TiSnS2Se2 [Pm], 2D form, 1 layer; PBE+D3(BJ); cleavage energy: 0.39 J/m²